First-principles data

According to TM, Sr2TiRuO6 (Fm-3m, no. 225) has a cell volume V (Z = 4) of 484.2 Å³ and a volume per atom of 12.11 Å³.
At the HSE06+D3(BJ) level, ZrMoSe4 (Cm, no. 8) shows a cell volume V of 248.2 Å³ and a number of formula units Z of 2.
At the r2SCAN level, Rb2Mg3Mo6O16 (P-3m1) shows a cell volume V of 351.3 Å³, a number of formula units Z of 1 and a volume per atom of 13.01 Å³.
At the r2SCAN level, RbCo2F7 (I41/amd) shows a cell volume V of 552.4 Å³ and a number of atoms in the cell of 40.
At the PBEsol level, NbW3 (Immm, no. 71) shows a cell volume V (Z = 2) of 128.4 Å³.
At the r2SCAN level, KCuHfS3 (Cmcm, no. 63) shows a cell volume V of 511.9 Å³ and a number of formula units Z of 4.
According to SCAN+rVV10, BaSrCdB2O6 (Cm, no. 8) has a cell volume V (Z = 2) of 283.7 Å³.
According to r2SCAN, La2Rh3IrGa4 (P-4m2, no. 115) has a cell volume V (10 atoms) of 188.1 Å³.